Calculated properties

Compound; Method; Remark; Result
Al(100) on a Ni3P(110) substrate; r²SCAN+rVV10; -; "work of separation 2.84 J/m²; shortest distance across 2.30 Å; contact potential -0.482 eV"
Lu(0001) on a Mg2Ge(111) substrate; r²SCAN+rVV10; this method failed a lab check: work of separation; work of separation 1.67 J/m²
Ag(110) on a MgI2(0001) substrate; r²SCAN+rVV10; this method failed a lab check: work of separation; work of separation 0.364 J/m²
Pm-3m RbCaF3(100) on Pm-3m BaSnO3(100); r²SCAN+rVV10; -; "work of separation 1.27 J/m²; shortest distance across 2.05 Å; interface dipole -1.16 eV"